DFT results

| Formula | Symmetry | Functional | Mean Bader basin volume V_Bader of Zr [Å3] | Mean Bader basin volume V_Bader of Ge [Å3] |
|---|---|---|---|---|
| Zr₃Ge₂ | No. 127 | r2SCAN | 17.1 | 23.1 |